DFT results

We ran r2SCAN+rVV10 on the body-centered tetragonal In (101)/L12 ThRh3 (111) interface and found that its separation work is 2.87 J/m2, its closest atomic contact across the interface is 2.70 Å and its ΔΦ (In relative to ThRh3) is 0.0401 eV.

When the PbFCl-type BaHBr (001)/orthorhombic InVO4 (112) interface is calculated with r2SCAN+rVV10, the separation work is 0.523 J/m2, the closest atomic contact across the interface is 2.50 Å and the dipole-induced potential shift at the interface is -1.49 eV.

We ran r2SCAN+rVV10 on Pm-3m SrTiO3(110) on Fm-3m Mg2Sn(110) and found that its separation work is 1.51 J/m2, its closest atomic contact across the interface is 1.94 Å and its dipole-induced potential shift at the interface is -0.198 eV.

When Ni(001) on SrF2(111) (fluorite structure) is calculated with r2SCAN+rVV10 (remark: this method failed a lab check: a work of adhesion's change between two substrates), the ideal work of separation (W_sep) is 0.65 J/m2, the work of adhesion (capped at twice the metal surface energy) is 0.65 J/m2 and the contact angle is 141 °.

When the fcc Pt (111)/TiSi2 (010) [Fddd] interface, fit 2 is calculated with r2SCAN+rVV10, the separation work is 5.01 J/m2, the closest atomic contact across the interface is 2.30 Å and the ΔΦ (Pt relative to TiSi2) is 1.24 eV.

We ran r2SCAN+rVV10 on the Os (0001)/Nb2O5 (111) interface (remark: this method failed a lab check: a work of adhesion's change between two substrates) and found that its ideal work of separation (W_sep) is 1.58 J/m2, its work of adhesion (capped at twice the metal surface energy) is 1.58 J/m2 and its contact angle is 124 °.

We ran r2SCAN+rVV10 on the hexagonal La (0001)/hexagonal Al5C3N (0001) interface (remark: this method failed a lab check: work of separation) and found that its separation work is 1.22 J/m2.

We ran r2SCAN+rVV10 on the zinc-blende BeTe (110)/cubic LuNiSb (110) interface and found that its separation work is 0.858 J/m2, its closest atomic contact across the interface is 2.25 Å and its dipole-induced potential shift at the interface is 0.636 eV.

We ran r2SCAN+rVV10 on the cubic PbTiO3 (100)/rock-salt MgO (100) interface and found that its separation work is 0.80 J/m2, its closest atomic contact across the interface is 1.89 Å and its dipole-induced potential shift at the interface is 0.50 eV.

We ran r2SCAN+rVV10 on the cubic NaCl (110)/tetragonal CuGaS2 (101) interface and found that its separation work is 0.410 J/m2, its closest atomic contact across the interface is 2.26 Å and its dipole-induced potential shift at the interface is -2.19 eV.

When the Au (111)/RuO2 (110) interface is calculated with r2SCAN+rVV10, the ideal work of separation (W_sep) is 1.31 J/m2, the work of adhesion (capped at twice the metal surface energy) is 1.31 J/m2, the contact angle is 86 ° and the interfacial distance is 1.71 Å.

When the hexagonal Hf3Al3C5 (0001)/tetragonal TeO2 (101) interface is calculated with r2SCAN+rVV10 (remark: this method failed a lab check: work of separation), the separation work is 2.72 J/m2.

We ran r2SCAN+rVV10 on the cubic Co2MnSi (111)/cubic BAs (111)B interface (remark: this method failed a lab check: work of separation) and found that its separation work is 3.67 J/m2.

We ran r2SCAN+rVV10 on the trigonal CaIr2P2 (0001)/trigonal Er2O2Se (0001) interface and found that its separation work is 1.04 J/m2, its closest atomic contact across the interface is 2.12 Å and its dipole-induced potential shift at the interface is 0.35 eV.

When I4/mcm CuAl2(101) on I-42m Cu2CdSnTe4(103) is calculated with r2SCAN+rVV10 (remark: this method failed a lab check: work of separation), the separation work is 1.24 J/m2.

When the hexagonal VP (10-10)/thortveitite-type Lu2Si2O7 (110) interface is calculated with r2SCAN+rVV10 (remark: this method failed a lab check: work of separation), the separation work is 0.622 J/m2.